Calculated properties

r²SCAN+rVV10 predicts that magnesium oxide (#87) has a unit cell volume (80 atoms) of 1070 Å³ and a volume per atom of 13.38 Å³.
DFT-PBEsol predicts that AcAuTeO6 (#149) has a unit cell volume of 135.5 Å³ and a number of formula units Z of 1.
PET-MAD-S 1.6+D3(BJ) (machine-learned potential) predicts that CdZn2O3 (#119) has a unit cell volume of 155.8 Å³ and a number of atoms in the cell of 12.
DFT-r2SCAN predicts that YRu2AlC (#63) has a unit cell volume of 312.4 Å³, a number of atoms in the cell of 20 and a volume per atom of 15.62 Å³.
PBE+D3(BJ) gives 2H-gallium phosphide a unit cell volume (Z = 2) of 80.72 Å³ and a volume per atom of 20.18 Å³.
r²SCAN+rVV10 gives AuCrSeS (#160) a unit cell volume (hexagonal axes, Z = 3) of 245.3 Å³.
DFT-r2SCAN gives FeCo2B (#62) a unit cell volume (Z = 4) of 152.2 Å³.
r²SCAN+U predicts that YWO4 (P21/m) has a unit cell volume (Z = 2) of 163.2 Å³.
DFT-PBEsol predicts that Ta8VMo (#8) has a unit cell volume of 339.2 Å³, a number of atoms in the cell of 20 and a volume per atom of 16.96 Å³.
PET-MAD-S 1.6 (machine-learned potential) gives YGaAs2 (P-4m2) a unit cell volume (Z = 1) of 113.1 Å³.
DFT-r2SCAN gives TlGa3Al4I16 (#3) a unit cell volume (Z = 1) of 1014 Å³.
DFT-r2SCAN gives Mg2Rh5B2P (#127) a unit cell volume (20 atoms) of 247.2 Å³.
DFT-r2SCAN gives Ga4BiAs3 (#215) a unit cell volume (8 atoms) of 199.1 Å³.
r²SCAN+rVV10 predicts that HfMoP (#189) has a unit cell volume of 139.5 Å³, a number of formula units Z of 3 and a volume per atom of 15.50 Å³.
r²SCAN+rVV10 gives MgGaCl3 (#148) a unit cell volume (hexagonal axes, 30 atoms) of 765.3 Å³ and a volume per atom of 25.51 Å³.
r²SCAN+rVV10 predicts that TlAcTiS4 (#11) has a unit cell volume of 385.0 Å³ and a number of formula units Z of 2.
DFT-r2SCAN gives TiCo6Ni (#225) a unit cell volume (Z = 4) of 360.0 Å³ and a volume per atom of 11.25 Å³.
DFT-HSE06 predicts that Ta4Ti3 (#191) has a unit cell volume of 124.4 Å³ and a number of atoms in the cell of 7.
DFT-PBE predicts that LiMoF4 (#2) has a unit cell volume of 145.4 Å³, a number of atoms in the cell of 12 and a volume per atom of 12.12 Å³.
DFT-HSE06 predicts that Al2N3H3 (#44) has a unit cell volume (Z = 2) of 145.0 Å³.
PET-OMat-S (machine-learned potential) gives V3Cr3Ge2 (#155) a unit cell volume (hexagonal axes, 24 atoms) of 304.4 Å³ and a volume per atom of 12.68 Å³.
DFT-r2SCAN predicts that ZrTiSi2O8 (#119) has a unit cell volume of 248.8 Å³ and a number of formula units Z of 2.
PET-OMAD-S (machine-learned potential) gives CuAu-type NaBi a unit cell volume (2 atoms) of 55.57 Å³ and a volume per atom of 27.79 Å³.
DFT-HSE06 predicts that Hg3SeS2 (#5) has a unit cell volume of 336.6 Å³ and a number of formula units Z of 2.
r²SCANh gives CaSn(SO4)3 (R3) a unit cell volume (hexagonal axes) of 1491 Å³ and a number of formula units Z of 6.
DFT-r2SCAN gives Tl6RuF12 (#2) a unit cell volume of 734.5 Å³, a number of atoms in the cell of 38 and a volume per atom of 19.33 Å³.
DFT-r2SCAN predicts that Hf3Si5 (#63) has a unit cell volume (32 atoms) of 523.8 Å³.
DFT-r2SCAN gives Li5NbO5 (#15) a unit cell volume (44 atoms) of 451.9 Å³ and a volume per atom of 10.27 Å³.
r²SCAN+rVV10 predicts that ZnGaSbTe (#160) has a unit cell volume (hexagonal axes, 12 atoms) of 340.0 Å³ and a volume per atom of 28.33 Å³.
DFT (LDA) gives NaSrCdBi (F-43m) a unit cell volume (16 atoms) of 454.5 Å³.
DFT-PBEsol gives CoNi2Ag3 (#8) a unit cell volume of 165.3 Å³ and a number of atoms in the cell of 12.
SevenNet-l3i5 (machine-learned potential) predicts that RuCoNi2B4 (#6) has a unit cell volume (Z = 1) of 68.62 Å³.